First-principles data

Q: What does DFT-r2SCAN give for full-Heusler SnMnNi₂?
A: The vib. entropy (50 K) is 14.8 J/(mol K), the vib. entropy (100 K) is 48.0 J/(mol K), the vib. entropy (200 K) is 102.8 J/(mol K), the vib. entropy (298 K) is 139.6 J/(mol K), the vib. entropy (600 K) is 207.6 J/(mol K) and the vib. entropy (1000 K) is 258.0 J/(mol K).

Task: estimate the DFT-r2SCAN result for Sc3RhO6 (space group R-3).
Answer: vib. entropy (50 K) 5 J/(mol K), vib. entropy (100 K) 27 J/(mol K), vib. entropy (200 K) 95 J/(mol K), vib. entropy (298 K) 161 J/(mol K), vib. entropy (600 K) 309 J/(mol K) and vib. entropy (1000 K) 431 J/(mol K)

Q: What does DFT-r2SCAN give for orthorhombic Zr₄ON₃ (space group Cmmm)?
A: The vib. entropy (50 K) is 6.4 J/(mol K), the vib. entropy (100 K) is 37.6 J/(mol K), the vib. entropy (200 K) is 107.2 J/(mol K), the vib. entropy (298 K) is 166.4 J/(mol K), the vib. entropy (600 K) is 290.4 J/(mol K) and the vib. entropy (1000 K) is 388.8 J/(mol K).

Q: What does r²SCAN+rVV10 give for Ca5Sb3 (space group P63/mcm)?
A: The vib. entropy (50 K) is 40.8 J/(mol K), the vib. entropy (100 K) is 120.0 J/(mol K), the vib. entropy (200 K) is 236.0 J/(mol K), the vib. entropy (298 K) is 311.2 J/(mol K), the vib. entropy (600 K) is 448.0 J/(mol K) and the vib. entropy (1000 K) is 548.8 J/(mol K).

Q: What does DFT-r2SCAN give for tetragonal Cu₄KS₃ (space group P4/mmm)?
A: The vib. entropy (50 K) is 47.2 J/(mol K), the vib. entropy (100 K) is 122.4 J/(mol K), the vib. entropy (200 K) is 232.8 J/(mol K), the vib. entropy (298 K) is 305.6 J/(mol K), the vib. entropy (600 K) is 440.8 J/(mol K) and the vib. entropy (1000 K) is 542.4 J/(mol K).

Task: estimate the DFT-r2SCAN result for hexagonal Zr₅CSb₃ (space group P6₃/mcm).
Answer: vib. entropy (50 K) 26.1 J/(mol K), vib. entropy (100 K) 94.5 J/(mol K), vib. entropy (200 K) 209.7 J/(mol K), vib. entropy (298 K) 288.9 J/(mol K), vib. entropy (600 K) 439.2 J/(mol K) and vib. entropy (1000 K) 552.6 J/(mol K)

Q: What does DFT-r2SCAN give for marcasite-type RuP2 (space group Pnnm)?
A: The vib. entropy (50 K) is 1.5 J/(mol K), the vib. entropy (100 K) is 9.6 J/(mol K), the vib. entropy (200 K) is 34.8 J/(mol K), the vib. entropy (298 K) is 57.3 J/(mol K), the vib. entropy (600 K) is 104.4 J/(mol K) and the vib. entropy (1000 K) is 141.3 J/(mol K).

Q: What does r²SCAN+U give for triclinic MoInMg₂O₆ (space group P1)?
A: The vib. entropy (50 K) is 7 J/(mol K), the vib. entropy (100 K) is 34 J/(mol K), the vib. entropy (200 K) is 106 J/(mol K), the vib. entropy (298 K) is 173 J/(mol K), the vib. entropy (600 K) is 322 J/(mol K) and the vib. entropy (1000 K) is 443 J/(mol K).

Task: estimate the r²SCAN+rVV10 result for tetragonal CuK₅PoO₂ (space group P4/mmm).
Answer: vib. entropy (50 K) 53.1 J/(mol K), vib. entropy (100 K) 140.4 J/(mol K), vib. entropy (200 K) 262.8 J/(mol K), vib. entropy (298 K) 343.8 J/(mol K), vib. entropy (600 K) 494.1 J/(mol K) and vib. entropy (1000 K) 607.5 J/(mol K)

Q: What does DFT-r2SCAN give for BaY2F8 (space group P4/mmm)?
A: The vib. entropy (50 K) is 22 J/(mol K), the vib. entropy (100 K) is 76 J/(mol K), the vib. entropy (200 K) is 191 J/(mol K), the vib. entropy (298 K) is 282 J/(mol K), the vib. entropy (600 K) is 460 J/(mol K) and the vib. entropy (1000 K) is 597 J/(mol K).

Q: What does DFT-r2SCAN give for Ba2CuO2Se (space group P4/mmm)?
A: The vib. entropy (50 K) is 22.2 J/(mol K), the vib. entropy (100 K) is 68.4 J/(mol K), the vib. entropy (200 K) is 144.0 J/(mol K), the vib. entropy (298 K) is 196.2 J/(mol K), the vib. entropy (600 K) is 296.4 J/(mol K) and the vib. entropy (1000 K) is 371.4 J/(mol K).

Task: estimate the DFT-r2SCAN result for tetragonal BiGaPt₂Zr₂ (space group I4̄2d).
Answer: vib. entropy (50 K) 24.0 J/(mol K), vib. entropy (100 K) 78.6 J/(mol K), vib. entropy (200 K) 163.8 J/(mol K), vib. entropy (298 K) 219.6 J/(mol K), vib. entropy (600 K) 321.6 J/(mol K) and vib. entropy (1000 K) 397.8 J/(mol K)

Q: What does DFT-r2SCAN give for tetragonal BiGaCo₂Nb₂ (space group I4̄2d)?
A: The vib. entropy (50 K) is 12.6 J/(mol K), the vib. entropy (100 K) is 51.0 J/(mol K), the vib. entropy (200 K) is 125.4 J/(mol K), the vib. entropy (298 K) is 178.8 J/(mol K), the vib. entropy (600 K) is 279.0 J/(mol K) and the vib. entropy (1000 K) is 354.6 J/(mol K).

Q: What does DFT-r2SCAN give for rhombohedral InZr₂P₃O₁₂ (space group R3̄c)?
A: The vib. entropy (50 K) is 49 J/(mol K), the vib. entropy (100 K) is 121 J/(mol K), the vib. entropy (200 K) is 254 J/(mol K), the vib. entropy (298 K) is 362 J/(mol K), the vib. entropy (600 K) is 607 J/(mol K) and the vib. entropy (1000 K) is 815 J/(mol K).

Task: estimate the r²SCAN+U result for monoclinic CrMn₅O₈ (space group C2/m).
Answer: vib. entropy (50 K) 10 J/(mol K), vib. entropy (100 K) 49 J/(mol K), vib. entropy (200 K) 151 J/(mol K), vib. entropy (298 K) 246 J/(mol K), vib. entropy (600 K) 458 J/(mol K) and vib. entropy (1000 K) 627 J/(mol K)

Task: estimate the DFT-r2SCAN result for monoclinic BaSnO₆H₆ (space group P2₁/c).
Answer: vib. entropy (50 K) 22 J/(mol K), vib. entropy (100 K) 64 J/(mol K), vib. entropy (200 K) 150 J/(mol K), vib. entropy (298 K) 221 J/(mol K), vib. entropy (600 K) 385 J/(mol K) and vib. entropy (1000 K) 526 J/(mol K)